Cr2P5O16 [P2/c], (1 0 0)-oriented surface, terminated by half a layer of O over half a layer of O and O, from the bulk band edges
functional: DFT (r2SCAN)
surface electron affinity χ: 7.92 eV

K3ZnNO3Cl4 [Pnma]
functional: DFT (r2SCAN)
energy above the convex hull: 0.0 meV/atom
E_coh per atom: 3.45 eV/atom
ρ: 2.39 g cm⁻³

4H-AlN, point defect N_Al, 2a site at x = 0, y = 0, z = 0, growth conditions giving the lowest defect formation energy
functional: r²SCAN with HSE06 band edges
remark: further charges may be stable
formation energy with the Fermi level at midgap: 9.23 eV

ScTl4Br7 [C2/m]
functional: hybrid DFT (HSE06)
calculated smallest direct gap: 3.28 eV
calculated band gap including spin-orbit coupling: 3.04 eV
calculated direct band gap with SOC: 3.24 eV